Simulation summary

Task: estimate the GGA-PBEsol result for a neutral Au vacancy defect in Au-Cu-In compound AuCu2In [I-4m2] (36-atom supercell, referenced to the pure elements).
Answer: E_form 1.11 eV

Q: What does r2SCAN+rVV10 give for amorphous Ge45Ti40Si15 oxide (remark: a learned potential made the glass)?
A: The gravimetric density is 3.556 g/cc, the Young's modulus E is 65.542 GPa, the cation coordination number (mean) is 4.490, the mean bond length ⟨d⟩ is 1.789 Å and the formation energy is -2.510 eV/atom.

Q: What does r2SCAN+rVV10 give for C10H4N2S2 [P-1]?
A: The heat of formation is 0.21 eV/atom.

Q: What does HSE06 with spin–orbit coupling give for holes in K2Sn2S5 [C2/c]?
A: The Seebeck coefficient S at T = 900 K and doping concentration 1e+18 cm⁻³ is 744 μV/K, the Seebeck coefficient S at T = 900 K and doping concentration 1e+19 cm⁻³ is 546 μV/K, the Seebeck coefficient S at T = 900 K and doping concentration 1e+20 cm⁻³ is 349 μV/K and the Seebeck coefficient S at T = 900 K and doping concentration 1e+21 cm⁻³ is 162 μV/K.

Task: estimate the r2SCAN+rVV10 with HSE06 band edges result for Fe on Mg's site in MgTe [F-43m] (in the growth that favours it most).
Answer: defect formation energy at mid-gap 0.61 eV

Q: What does r²SCAN give for the (0 1 0) face of bridgmanite (MgSiO3) [Pnma] (outermost layer MgO, subsurface O, from the bulk band edges)?
A: The surface electron affinity χ is -1.17 eV.

Task: estimate the HSE06 with spin–orbit coupling result for electron carriers in silver magnesium aluminum sulfide (AgMg2AlS4) [I-42m].
Answer: Seebeck coefficient S at T = 600 K and doping concentration 1e+18 cm⁻³ -410 μV/K, Seebeck coefficient S at T = 600 K and doping concentration 1e+19 cm⁻³ -219 μV/K and Seebeck coefficient S at T = 600 K and doping concentration 1e+20 cm⁻³ -74 μV/K

Q: What does r²SCAN give for RbCuNb3Cl9 [P-1]?
A: The stiffness coefficient c24 is -3.2 GPa, the stiffness coefficient c25 is 1.8 GPa, the stiffness coefficient c26 is -5.0 GPa, the stiffness coefficient c34 is 3.1 GPa, the stiffness coefficient c35 is 0.8 GPa and the stiffness coefficient c36 is 1.5 GPa.

Task: estimate the r2SCAN+rVV10 result for Ag3 Sb1 Te3 [R-3].
Answer: Ag-site Vzz -4.81 ×10²¹ V/m², EFG asymmetry parameter η at the Ag site 0.84, Sb-site Vzz 0.52 ×10²¹ V/m², EFG asymmetry parameter η at the Sb site 0.00, Sb quadrupolar coupling magnitude 6.88 MHz and highest ν_NQR(Sb) 2.06 MHz

Q: What does r2SCAN+U+rVV10 give for cesium lithium chromium iodide (Cs2LiCrI6) [P-3m1]?
A: The energy above hull (E_hull) is 0.0 meV per atom, the volumetric mass density is 4.71 g/cc and the SOC-corrected formation energy is -1.233 eV/atom.

Task: estimate the HSE result for Cl1 Cs2 I5 Ta1 [I4mm].
Answer: theoretical E_gap 1.30 eV

Task: estimate the r2SCAN+rVV10 result for As1 Eu4 Se3 [I4/mmm].
Answer: NN Eu–As separation 2.99 Å and NN Eu–Se separation 3.03 Å

Q: What does AK13 give for Mg1 S4 Se2 Zn5 [P3m1] (external pressure of 3 GPa)?
A: The average electron effective mass is 0.31 m₀.

Task: estimate the r2SCAN shifted to the HSE06 gap result for H1 In1 O2 [Pnnm].
Answer: threshold energy for direct absorption of 1 per micrometer 3.95 eV, theoretical onset energy in excess of the band gap Eg 0.27 eV, threshold energy for direct absorption of 10 per micrometer 4.88 eV, α_dir(589 nm) 0.00 per μm and ideal solar cell efficiency for a 0.5 μm thick absorber with direct absorption only 0.1 %

Task: estimate the WC result for α-TiAu.
Answer: DOS near EF (about ±0.4 eV) 0.602 states/eV per atom

Q: What does r²SCAN give for the (0 1 0) face of strontium niobium nitride (Sr2NbN3) [C2/c] (outermost layer 2 Sr, subsurface 2 N)?
A: The change in distance of the outermost Sr atoms from the slab midplane on relaxation is -0.15 Å.

Task: estimate the HSE result for C4H12AgNS5 [Cc].
Answer: theoretical E_gap 2.81 eV

Q: What does r²SCAN give for the (1 1 1) face of zinc-blende GeSi (outermost layer Si, subsurface Ge, from the bulk band edges)?
A: The surface ionization potential (IP) is 5.04 eV.

Q: What does r2SCAN+rVV10 with HSE06 band edges give for a substitutional Pr impurity at the Cd site in Cd1 Cu2 Ge1 Se3 Te1 [Cm] (in the growth limit that most favours this defect)?
A: The defect formation energy at mid-gap is 1.47 eV.

Q: What does HSE06 with r2SCAN's spin-orbit shift give for MoSe2/ZrNI bilayer?
A: The theoretical band gap of the bottom layer is 1.17 eV and the theoretical band gap of the top layer is 1.79 eV.

Q: What does r2SCAN with HSE06 band edges give for crystalline HfWN2 on top of amorphous HfO2 (remark: a learned potential made the glass; doubtful)?
A: The barrier height ΦBp is 3.48 eV.

Q: What does r2SCAN+U give for cobalt platinum oxide (CoPtO2) [R-3m]?
A: The combined compliance S11 + S12 (0 K) is 2.08 1/TPa, the S13 at 0 K is -0.43 1/TPa and the S33 at 0 K is 1.62 1/TPa.

Q: What does G0W0@r2SCAN give for rock-salt BaO?
A: The theoretical minimum direct G0W0 band gap without excitonic effects is 3.79 eV.

Q: What does r²SCAN give for a neutral Pt interstitial in Pt5AlSn [P4/mmm] (28-atom cell)?
A: The maximum atomic displacement in the host lattice is 2.608 Å.